Simulation summary

compound & functional & remark & result \\
\hline
a-Si₁₈.₁Al₈.₁B₇.₈Zn₃O₆₃ & r²SCAN+rVV10 & a learned potential made the glass & Born effective charge averaged over Al atoms 2.72 e; Born effective charge averaged over B atoms 2.21 e; Born effective charge averaged over O atoms -1.64 e; Born effective charge averaged over Si atoms 3.21 e; Born effective charge averaged over Zn atoms 2.02 e \\
amorphous Ta91Ti9 oxide & r²SCAN+rVV10 & a learned potential made the glass & Born effective charge averaged over O atoms -2.55 e; Born effective charge averaged over Ta atoms 6.35 e; Born effective charge averaged over Ti atoms 5.22 e \\
a-Zr₁₇.₅La₁₀.₅Hf₇O₆₄.₉ & r²SCAN+rVV10 & a learned potential made the glass & Born effective charge averaged over Hf atoms 5.04 e; Born effective charge averaged over La atoms 4.29 e; Born effective charge averaged over O atoms -2.59 e; Born effective charge averaged over Zr atoms 5.03 e \\
a-In₂₆.₈Al₁₃.₂O₆₀ & r²SCAN+rVV10 & a learned potential made the glass & Born effective charge averaged over Al atoms 2.79 e; Born effective charge averaged over In atoms 3.21 e; Born effective charge averaged over O atoms -2.06 e \\